DFT results

| Formula | Symmetry | Theory | Result |
|---|---|---|---|
| Au2AgZn | R-3m | DFT-PBEsol | volume of the unit cell (hexagonal axes, Z = 3) 194.9 Å³; volume per atom 16.24 Å³ |
| vanadium phosphide | No. 109 | DFT-PBEsol | unit cell volume 102.9 Å³; number of atoms in the cell 8; volume per atom 12.86 Å³ |